formula	space group	system	theory	result
Sb2P5O16	Pc, no. 7	-	DFT-r2SCAN	volume 16 Å³/atom
monoclinic dicopper tin trisulfide	-	-	DFT-HSE06	calculated band gap 0.6 eV
WCo5Al4	P4/mmm, no. 123	(1 1 0) facet, 3.9 Å thick film	DFT-r2SCAN	mean distance to the nearest neighbour 2.454 Å; distance between the film's outermost nuclei 2.385 Å; shortest distance between two atoms 2.396 Å
CuAl2AsSe2	I-4m2	-	DFT-r2SCAN	mean on site force constant (Cu) 62 N/m; mean on site force constant (Al) 162 N/m; mean on site force constant (As) 188 N/m; mean on site force constant (Se) 144 N/m